First-principles data

formula, symmetry, system, theory, BE relative to E_F [eV], XPS binding energy shift [eV], core-level shift excluding final-state screening [eV], BE shift due to core-hole screening [eV]
L12 TaRh₃, -, "Rh 3d photoelectron line, reference: rhodium, in space group 225", r2SCAN, 307.20, 0.00, -0.20, 0.20
ScCu₂Si₂, #139, "Cu 2p photoelectron line, reference: copper, in space group 225", r2SCAN, 933.85, 1.15, 1.23, -0.08
stannite Cu₂HgSnS₄, -, "Sn 3d photoelectron line, reference: white tin, in space group 141", r2SCAN, 486.17, 1.27, 0.83, 0.44
α-pentatantalum trisilicide, #140, "Si 2p photoelectron line, reference: silicon, in space group 227", r2SCAN, 98.79, 0.00, 0.16, -0.15